r2SCAN gives Cs3SrCd2F9 (No. 164) an electron mass (in the ab plane) of 0.49 m_e and an electron mass (along c) of 0.60 m_e.
r2SCAN+rVV10 predicts that Cu2HgI2Cl2 (No. 3) has an electron mass (at 4° from [10−1]) of 0.18 m_e, an electron mass (along b) of 0.41 m_e and an electron mass (along [101]) of 0.49 m_e.
r2SCAN+rVV10 gives C13SbN2H11Br2 (No. 8) an electron mass (along b) of 2.7 m_e, an electron mass (at 13° from a) of 7.8 m_e and an electron mass (at 13° from the normal to the ab plane) of 16 m_e.
r2SCAN+rVV10 gives K2Ho2PaS6 (No. 12) an electron mass (at 9° from [10−1]) of 1.2 m_e, an electron mass (along b) of 1.4 m_e and an electron mass (at 3° from [101]) of 1.5 m_e.
r2SCAN+rVV10 predicts that KNa4SnSb3 (P21/c) has an electron mass (along b) of 0.41 m_e, an electron mass (at 5° from the normal to the ab plane) of 0.84 m_e and an electron mass (at 5° from a) of 2.5 m_e.
r2SCAN+rVV10 predicts that K2Hg2PtCl8 (No. 12) has an electron mass (at 4° from the normal to the bc plane) of 0.47 m_e, an electron mass (along b) of 1.1 m_e and an electron mass (at 4° from c) of 1.9 m_e.
r2SCAN gives Rb3CoRh2Se6 (No. 12) an electron mass (along a) of 0.34 m_e, an electron mass (along b) of 0.34 m_e and an electron mass (normal to the ab plane) of 0.70 m_e.
r2SCAN+rVV10 gives AuInS2 (No. 49) an electron mass (along c) of 0.23 m_e, an electron mass (along b) of 0.27 m_e and an electron mass (along a) of 1.0 m_e.
r2SCAN+rVV10 predicts that FrICl6 (R-3m) has an electron mass (in the ab plane) of 1.6 m_e and an electron mass (along c) of 0.78 m_e.
r2SCAN predicts that CaNbSi2O7 (C2) has an electron mass (at 16° from the normal to the ab plane) of 4.6 m_e, an electron mass (at 16° from a) of 7.2 m_e and an electron mass (along b) of 7.5 m_e.
r2SCAN+rVV10 gives RbCuUTe3 (No. 63) an electron mass (along c) of 1.6 m_e and an electron mass (along a) of 1.8 m_e.
r2SCAN+rVV10 gives RbAg2Zn2Br7 (No. 155) an electron mass (in the ab plane) of 0.34 m_e and an electron mass (along c) of 0.55 m_e.
r2SCAN+rVV10 gives BeTe (No. 166) an electron mass (in the ab plane) of 0.26 m_e and an electron mass (along c) of 16 m_e.
r2SCAN+U gives RbHg2FeF8 (No. 2) an electron mass (at 5° from [1−1−1]) of 0.57 m_e, an electron mass (at 20° from [110]) of 0.85 m_e and an electron mass (at 15° from [101]) of 0.87 m_e.
r2SCAN+rVV10 predicts that NpI2Br2 (No. 10) has an electron mass (at 6° from [10−1]) of 12 m_e, an electron mass (at 8° from [101]) of 27 m_e and an electron mass (along b) of 31 m_e.
r2SCAN+rVV10 predicts that C4H16Cl2N2O10 (No. 14) has an electron mass (at 6° from a) of 0.67 m_e, an electron mass (along b) of 0.83 m_e and an electron mass (at 6° from the normal to the ab plane) of 1.2 m_e.